Calculated properties

[r2SCAN+rVV10] RhLiCl4 (P2/m): energy above the ground-state hull = 27 meV per atom, E_coh = 3.42 eV atom⁻¹, density = 3.49 g/cc
[HSE06 with spin–orbit coupling] CdNaAs (Pnma): intrinsic σ/τ along c at 300 K = 0.048 ×10¹⁸ per Ω m s, intrinsic σ/τ along c at 600 K = 0.48 ×10¹⁸ per Ω m s, intrinsic σ/τ along c at 900 K = 1.3 ×10¹⁸ per Ω m s
[r2SCAN+rVV10] LaSn2S4 (Cmcm): reflectance at a wavelength of 450 nm = 41 %, reflectance at a wavelength of 550 nm = 39 %, reflectance at a wavelength of 633 nm = 34 %, reflectance at a wavelength of 650 nm = 34 %
[DFT (r2SCAN)] Ru2La3Ge7 (Cmmm): ΔEf = -0.7 eV atom⁻¹
[HSE06 with spin–orbit coupling] barium indium oxide (Ima2), p-type conduction: Seebeck coefficient at 600 K and a carrier concentration of 1e+18 cm⁻³ = 579 μV/K, Seebeck coefficient at 600 K and a carrier concentration of 1e+19 cm⁻³ = 381 μV/K, Seebeck coefficient at 600 K and a carrier concentration of 1e+20 cm⁻³ = 184 μV/K, Seebeck coefficient at 600 K and a carrier concentration of 1e+21 cm⁻³ = 32 μV/K
[r2SCAN+rVV10] rhombohedral Bi2Te3(0001) grown on hexagonal BN(0001): work of separation (WoS) = 0.279 J m-2, smallest cross-interface atomic separation = 3.72 angstrom, dipole-induced potential shift at the interface = 0.263 eV
[DFT (r2SCAN)] Sr4NF5 (Immm), temperature: 300 K: median mean free path Λ of thermal energy carriers = 14 nm, median vg (heat carriers) = 2.3 km s⁻¹, median lifetime of the phonons responsible for heat conduction = 6.6 ps
[r2SCAN+U shifted to the HSE06 gap] Ca2CrO7P (Cm): index of refraction at 589 nm along a principal axis tilted 33° from a = 1.78, index of refraction along b at a wavelength of 589 nm = 1.85, refractive index n for 589 nm light polarised at 45° to the c axis = 1.86
[hybrid DFT (HSE06)] TiSmO3Cl (C2/m), p-type conduction: Seebeck coefficient at 900 K and a carrier concentration of 1e+18 cm⁻³ = 850 μV/K, Seebeck coefficient at 900 K and a carrier concentration of 1e+19 cm⁻³ = 652 μV/K, Seebeck coefficient at 900 K and a carrier concentration of 1e+20 cm⁻³ = 453 μV/K, Seebeck coefficient at 900 K and a carrier concentration of 1e+21 cm⁻³ = 255 μV/K
[DFT (r2SCAN)] LiRuIn2 (Fm-3m): shortest Li–In distance = 2.80 angstrom, shortest Ru–In distance = 2.80 angstrom
[DFT (r2SCAN)] Ir3FeTi4 (I4/mmm): density of states at the Fermi energy including spin-orbit interaction = 0.49 per eV per atom, SOC-corrected cohesive energy = 6.08 eV atom⁻¹
[DFT (r2SCAN)] Zn2Pt5Pd5 (C2/m): C44 = 77.3 GPa, C55 = 93.3 GPa, C66 = 75.8 GPa, C15 = -7.1 GPa, C25 = 6.1 GPa, C35 = -4.1 GPa
[hybrid DFT (HSE06)] BaSr2Pb3S6 (C2/m): mean bond length at the S site for 6-fold coordination = 3.039 angstrom
[DFT (r2SCAN)] Al9Sr5 (R-3m): DOS at EF = 0.41 per eV per atom
[DFT (r2SCAN)] BaSi7P10 (P1), at 600 K: lattice heat conductivity = 2.3 W/(m K), monoisotopic lattice thermal conductivity = 2.3 W/(m K), lattice thermal conductivity at a grain size of 100 nm = 1.6 W/(m K), lattice component of thermal diffusivity = 1.2 mm²/s, constant-volume volumetric heat capacity ρc_v = 1.90 MJ/(m³ K), anharmonic linewidth/frequency (heat-capacity-weighted, %) = 1.5
[hybrid DFT (HSE06)] SmTlSe2 (R-3m) (remark: 4f levels left out): calculated min. direct gap = 2.48 eV, calculated band gap with SOC = 1.62 eV, calculated smallest direct gap including spin–orbit coupling (SOC) = 2.31 eV